DFT results

Q: What does r2SCAN+U give for Np3CmO8 in P-1?
A: The occupation number n_5f per Cm atom is 7.1, the mean energy of filled Cm 5f states referenced to the top of the valence band is -1.36 eV, the n(O 2p) per atom summed over filled states is 4.7 and the occupied O 2p band center relative to the valence band maximum is -3.50 eV.

Task: estimate the DFT (r2SCAN) result for YZnAsS in R-3m, rhombohedral.
Answer: valence-band separation E<sub>v1</sub> − E<sub>v2</sub> 0.09 eV

Q: What does r2SCAN+rVV10 give for Au(100) [Fm-3m] on an Ag<sub>2</sub>SiS<sub>3</sub>(001) [P2<sub>1</sub>/c] substrate?
A: The closest atomic contact across the interface is 2.67 Å and the interface dipole potential step ΔV is 0.373 eV.

Q: What does DFT (r2SCAN) give for CeVO4Cl in C2/m?
A: The V<sub>zz</sub> at the Cl nucleus is -4.57 ×10²¹ V/m², the EFG asymmetry parameter η at the Cl site is 0.98, the magnitude of C<sub>Q</sub>(Cl) is 9.02 MHz and the highest NQR transition frequency for Cl is 5.19 MHz.